First-principles data

Compound; Symmetry; Theory; Result; experiment
ScZrMoO6; P42nm; r²SCAN+U shifted to the HSE06 gap; "refractive index at long wavelengths 2.32; electronic permittivity 5.40; refractive index at 589 nm 2.51; birefringence at long wavelengths 0.014; birefringence at 589 nm 0.068; onset of direct absorption at 1 per μm 2.18 eV"; -
P; C2/m; r²SCAN+rVV10 shifted to the HSE06 gap; "refractive index at long wavelengths 2.49; electronic permittivity 6.18; refractive index at 589 nm 2.63; birefringence at long wavelengths 0.054; birefringence at 589 nm 0.070; Abbe number 14"; "P (black phosphorus, Cmce): size of the birefringence 0.245 (at 520 nm); P (yellow, I-43m): refractive index 2.1442 (at 589 nm, 298 K)"
Sr₄OI₆; #186; r²SCAN+rVV10 shifted to the HSE06 gap; "refractive index at long wavelengths 2.03; electronic permittivity 4.12; refractive index at 589 nm 2.09; birefringence at long wavelengths 0.004; birefringence at 589 nm 0.004; Abbe number 23"; -
Ba₂Sr₂BiSbO; #107; r²SCAN shifted to the HSE06 gap + spin-orbit coupling; "refractive index at long wavelengths 2.91; electronic permittivity 8.47; refractive index at 589 nm 3.40; birefringence at long wavelengths 0.243; birefringence at 589 nm 0.163; onset of direct absorption at 1 per μm 0.68 eV"; -